Calculated properties

r²SCAN run on orthorhombic Ba2Ag5In5 (#38) finished: permittivity at 633 nm (ε1) = -7.5, permittivity at 633 nm (ε2) = 20
r2SCAN+rVV10 run on rhombohedral Na8Au3 (#166) finished: mean ε2 of the transitions between bands from 800 to 2500 nm = 31.5, mean absorption of a small sphere in water from 700 to 1350 nm = 4.3 μm² per μm³, mean absorption of a small sphere in water from 400 to 700 nm = 59.0 μm² per μm³
HSE run on RbCsHgTe (F-43m) finished: calculated smallest direct gap = 2.710 eV
r²SCAN run on hexagonal Nb4NiInC2 (#187) finished: electrons per atom (filled shells, In 5p) = 2.1, band centre from the Fermi level (filled shells, In 5p) = -3.35 eV, electrons per atom (filled shells, C 2p) = 3.1, band centre from the Fermi level (filled shells, C 2p) = -4.67 eV
r²SCAN run on orthorhombic Ti3MnAl2 (#65) finished: site moments (Mn) = -0.67 μB
PBEsol+D3(BJ) run on tetragonal Ba2BeN2 (#139), +1.5% strain along the [100] axis, no transverse cell relaxation finished: energy relative to the unstrained cell = 1.461 meV/atom, uniaxial stress, positive in tension = 1.612 GPa
r2SCAN+U+rVV10 run on monoclinic MnPuCl5 (#15) finished: sizes of spin moments (with spin-orbit coupling, Mn) = 4.35 μB, sizes of spin moments (with spin-orbit coupling, Pu) = 4.56 μB, net spin moment (with spin-orbit coupling) = 9.85 μB per formula unit
r2SCAN+rVV10 run on monoclinic C9H7ClN2S2 (#4) finished: electron density of states mass = 3.5 m_e, effective density of conduction states at 300 K = 1.6e+20 per cm³, distance to the next conduction band = 0.00 eV, hole mass = 9.5 m_e, hole density of states mass = 9.9 m_e, effective density of valence states at 300 K = 7.8e+20 per cm³
PET-OMAD-S (machine-learned potential) run on tetragonal AgLi2AsS4 (#121) finished: lowest optical phonon at the zone centre (negative if imaginary) = 58.02 cm⁻¹, mean lattice thermal conductivity at 300 K = 1.942 W/(m K), lattice thermal conductivity across the c axis at 300 K = 2.118 W/(m K), lattice thermal conductivity along the c axis at 300 K = 1.589 W/(m K), mean lattice thermal conductivity at 300 K with a single isotope of each element = 1.950 W/(m K)
r²SCAN run on chalcopyrite BeSiAs2 (I-42d) finished: net magnetic moment = 0.0 μB per atom
r²SCAN run on orthorhombic ScMn6In6 (#71) finished: field gradient Vzz (Sc) = -0.55 ×10²¹ V/m², field gradient's asymmetry (Sc) = 0.01, quadrupole coupling size (Sc) = 2.91 MHz, highest NQR line (Sc) = 0.623 MHz
r2SCAN+rVV10 run on orthorhombic Dy3Co3Zn (#63) finished: shear modulus = 31 GPa, Young's modulus = 83 GPa
r2SCAN+rVV10 run on AlSb(110) (F-43m) deposited on CuGaTe2(110) (I-42d) finished: valence offset (film less substrate) = -0.15 eV
an estimate of Ce³⁺'s light (r2SCAN+U ΔSCF and a learned potential's force constants, scaled to measurement) run on monoclinic Li8Ba3Sr3Si4N12 (#3), site: Sr1 finished: estimated energy of Ce³⁺'s 5d-4f emission = 1.88 eV
r²SCAN run on orthorhombic InGa2Sn4 (#65) finished: field gradient Vzz (In) = 12.3 ×10²¹ V/m², field gradient's asymmetry (In) = 0.86, quadrupole coupling size (In) = 230 MHz, highest NQR line (In) = 35.8 MHz, field gradient Vzz (Ga) = 3.04 ×10²¹ V/m², field gradient's asymmetry (Ga) = 0.51
HSE run on Li2HgS2 (C2/m) finished: calculated band gap = 3.0 eV